Calculated properties

compound	space group	case	functional	film's refractive index n at 365 nm	film's extinction coefficient k at 365 nm
Ti5NbC3	C2/m, #12	gap: HSE06, wavelength: 365, period: 100, width: 30, height: 150	r2SCAN+rVV10, with independent particles	2.86	1.92